Computed values

* Gd4CoCl5 (C2/m): r²SCAN+rVV10 energy above hull 0.0 meV/atom, cohesive energy 4.74 eV/atom, density 5.39 g/cm³